Simulation summary

At the hybrid DFT (HSE06) level, the (Zr_Si–Cuᵢ) defect complex in low quartz (O₂Si) shows an E_bind (p-type limit, EF = Ev, positive if bound) of 0.47 eV, an E_bind (EF = Ev + Eg/2, positive if bound) of 0.37 eV and an E_bind (neutral defects, positive if bound) of 0.76 eV.
At the hybrid DFT (HSE06) level, the (Al_In–Si_In) defect complex in bixbyite In₂O₃ shows an E_bind (EF = Ev + Eg/2, positive if bound) of 0.17 eV, an E_bind (n-type limit, EF = Ec, positive if bound) of 0.17 eV and an E_bind (neutral defects, positive if bound) of 0.17 eV.
At the hybrid DFT (HSE06) level, the (As_Te–V_Te) defect complex in zincblende CdTe (F4̄3m) shows an E_bind (EF = Ev + Eg/2, positive if bound) of 0.62 eV and an E_bind (neutral defects, positive if bound) of 1.22 eV.
According to hybrid DFT (HSE06), a vacancy of Ga next to a vacancy of N in wurtzite GaN (P63mc) has an E_bind (p-type limit, EF = Ev, positive if bound) of 1.44 eV, an E_bind (EF = Ev + Eg/2, positive if bound) of 2.39 eV, an E_bind (n-type limit, EF = Ec, positive if bound) of 2.90 eV and an E_bind (neutral defects, positive if bound) of 3.99 eV.
According to hybrid DFT (HSE06), the (Si_La–Hᵢ) defect complex in hexagonal La₂O₃ (P3̄m1) has an E_bind (Fermi level at the host's own trapped hole's level, positive if bound) of 0.77 eV, an E_bind (EF = Ev + Eg/2, positive if bound) of 0.77 eV, an E_bind (n-type limit, EF = Ec, positive if bound) of 0.20 eV and an E_bind (neutral defects, positive if bound) of 3.38 eV.
At the DFT (r2SCAN) level, the (C_Al–C_Al) defect complex in sapphire (Al₂O₃) (remark: the host may rearrange around C_Al–C_Al(0); C_Al–C_Al(0) may not be converged) shows an E_bind ((C_Al–C_Al)⁰ formed from C_Al⁰ + C_Al⁰, positive if bound) of 4.98 eV.
According to PBE0, the (O_N–V_N) defect complex in β-N₄Si₃ (remark: the host may rearrange around O_N–v_N(-4); O_N–v_N(-4) may not be converged; the host may rearrange around O_N(-3); some electrons of O_N(-3) may be the host's own) has an E_bind ((O_N–V_N)⁴⁻ formed from O_N³⁻ + V_N¹⁻, positive if bound) of 1.00 eV.
At the DFT (r2SCAN) level, Si on In's site next to Sn on In's site in CuAu-I ordered InGaAs2 (P-4m2) (an ordered alloy) shows an E_bind ((Si_In–Sn_In)²⁺ formed from Si_In¹⁺ + Sn_In¹⁺, positive if bound) of -0.25 eV.
At the hybrid DFT (HSE06) level, the (Ca_Ga–V_O) defect complex in beta-Ga₂O₃ (C2/m) shows an E_bind (Fermi level at the host's own trapped hole's level, positive if bound) of 0.47 eV, an E_bind (EF = Ev + Eg/2, positive if bound) of 1.03 eV, an E_bind (n-type limit, EF = Ec, positive if bound) of 0.50 eV and an E_bind (neutral defects, positive if bound) of 2.28 eV.
According to hybrid DFT (HSE06), the (Li_Zn–Fᵢ) defect complex in indium gallium zinc oxide (InGaZnO₄) (P2/m) (ordered alloy structure) (remark: Li_Zn–F_i(0) can rearrange into a lower defect; Li_Zn–F_i can rearrange into a lower defect; F_i can rearrange into a lower defect) has an E_bind (neutral defects, positive if bound) of 0.64 eV.
According to PBE0, the (Sc_Zr–Ta_Zr) defect complex in m-O₂Zr has an E_bind ((Sc_Zr–Ta_Zr)¹⁺ formed from Sc_Zr⁰ + Ta_Zr¹⁺, positive if bound) of 0.04 eV, an E_bind ((Sc_Zr–Ta_Zr)⁰ formed from Sc_Zr¹⁻ + Ta_Zr¹⁺, positive if bound) of 0.24 eV and an E_bind ((Sc_Zr–Ta_Zr)¹⁻ formed from Sc_Zr¹⁻ + Ta_Zr⁰, positive if bound) of 0.04 eV.
According to hybrid DFT (HSE06), the (La_Hf–Sc_Hf) defect complex in monoclinic HfO₂ has an E_bind ((La_Hf–Sc_Hf)²⁻ formed from La_Hf¹⁻ + Sc_Hf¹⁻, positive if bound) of -0.11 eV.
According to hybrid DFT (HSE06), the (La_Hf–Si_Hf) defect complex in ordered Hf₀.₅Zr₀.₅O₂ (Pc) (ordered alloy structure) (remark: La_Hf–Si_Hf(-1) can rearrange into a lower defect) has an E_bind (EF = Ev + Eg/2, positive if bound) of 0.58 eV.
At the hybrid DFT (HSE06) level, B on Si's site next to P on Si's site in 3C-SiC (F-43m) shows an E_bind ((B_Si–P_Si)⁰ formed from B_Si¹⁻ + P_Si¹⁺, positive if bound) of 0.51 eV.
At the hybrid DFT (HSE06) level, Cl on O's site next to S on O's site in wurtzite ZnO (P63mc) shows an E_bind ((Cl_O–S_O)¹⁺ formed from Cl_O¹⁺ + S_O⁰, positive if bound) of -0.04 eV.
At the DFT (r2SCAN) level, O on S's site next to interstitial H in 2H-MoS2 (P63/mmc) shows an E_bind ((O_S–Hᵢ)¹⁺ formed from O_S⁰ + Hᵢ¹⁺, positive if bound) of 0.94 eV and an E_bind ((O_S–Hᵢ)⁰ formed from O_S⁰ + Hᵢ⁰, positive if bound) of 0.77 eV.
At the hybrid DFT (HSE06) level, F on O's site next to Y on Ge's site in alpha-quartz GeO2 (P3121) (remark: the host may rearrange around F_O–Y_Ge(+2); Y_Ge can rearrange into a lower defect; the host may rearrange around Y_Ge(+2); a lower state of Y_Ge(+2) may be missing) shows an E_bind (Fermi level at the host's own trapped hole's level, positive if bound) of 0.40 eV.
According to PBE0, the (Mg_Al–Mg_Al) defect complex in w-AlN has an E_bind ((Mg_Al–Mg_Al)⁰ formed from Mg_Al⁰ + Mg_Al⁰, positive if bound) of 0.13 eV, an E_bind ((Mg_Al–Mg_Al)¹⁻ formed from Mg_Al¹⁻ + Mg_Al⁰, positive if bound) of 0.29 eV and an E_bind ((Mg_Al–Mg_Al)²⁻ formed from Mg_Al¹⁻ + Mg_Al¹⁻, positive if bound) of -0.62 eV.
At the hybrid DFT (HSE06) level, the (C_Si–Te_Si) defect complex in diamond cubic Si shows an E_bind ((C_Si–Te_Si)¹⁺ formed from C_Si⁰ + Te_Si¹⁺, positive if bound) of 0.52 eV and an E_bind ((C_Si–Te_Si)⁰ formed from C_Si⁰ + Te_Si⁰, positive if bound) of 1.01 eV.
According to hybrid DFT (HSE06), Si on Al's site next to a vacancy of La in rhombohedral LaAlO3 (R-3c) (remark: the host may rearrange around Si_Al–v_La(0)) has an E_bind (neutral defects, positive if bound) of 5.01 eV.
At the hybrid DFT (HSE06) level, the (Mg_Sc–V_O) defect complex in cubic O₃Sc₂ shows an E_bind (EF = Ev + Eg/2, positive if bound) of 0.98 eV, an E_bind (n-type limit, EF = Ec, positive if bound) of -0.18 eV and an E_bind (neutral defects, positive if bound) of 4.01 eV.